{"formula": "NaBiO3", "sg": "#62", "xc": "r2SCAN", "conventional cell volume [Å³]": 258.4, "number of atoms in the cell": 20}
{"formula": "Pd2AuCu2", "sg": "#12", "xc": "r2SCAN", "conventional cell volume (Z = 2) [Å³]": 141.5}
{"formula": "NaZn4As3", "sg": "P4/mmm", "xc": "r2SCAN+rVV10", "cell volume (8 atoms) [Å³]": 162.9}
{"formula": "Sr2MgBN3", "sg": "#123", "xc": "r2SCANh", "unit cell volume [Å³]": 110.8, "number of atoms in the cell": 7, "volume per atom [Å³]": 15.83}